Calculated properties

At the rVV10 level, C6H4Br2O2S (Pc) shows a volume of the unit cell (Z = 2) of 397.8 Å³ and a volume per atom of 13.26 Å³.
According to SevenNet-l3i5 (machine-learned potential), Ir5Cu (#123) has a conventional cell volume of 84.30 Å³ and a number of formula units Z of 1.
According to r²SCAN, Ba5Sr7Sc2In2Ir4O24 (#3) has a conventional cell volume of 644.2 Å³, a number of atoms in the cell of 44 and a volume per atom of 14.64 Å³.
At the r²SCAN level, Cs2Sb4O11 (#12) shows a cell volume V (68 atoms) of 1104 Å³.
At the r²SCAN level, Ga5AlN6 (#156) shows a unit cell volume (12 atoms) of 134.6 Å³.
At the GGA-PBEsol level, Re3Ga (I4/mmm) shows a unit cell volume (8 atoms) of 115.3 Å³.
At the GGA-PBE level, RhIrO4 (#65) shows a unit-cell volume of 129.8 Å³ and a number of atoms in the cell of 12.
At the r²SCAN level, Cu2HgSiS3Se (Cm) shows a volume of the conventional unit cell (16 atoms) of 320.2 Å³ and a volume per atom of 20.01 Å³.
According to MEAM (force field), MnFeNi (#107) has a cell volume of 70.64 Å³, a number of atoms in the cell of 6 and a volume per atom of 11.77 Å³.
At the optB86b-vdW level, CsLiO (#64) shows a conventional cell volume of 470.6 Å³ and a number of atoms in the cell of 24.
According to GGA-PBEsol, SrPb3 (#221) has a volume of the conventional unit cell (4 atoms) of 120.5 Å³.
At the r2SCAN+D4 level, CsLiSO4 (#216) shows a unit cell volume of 470.8 Å³, a number of atoms in the cell of 28 and a volume per atom of 16.82 Å³.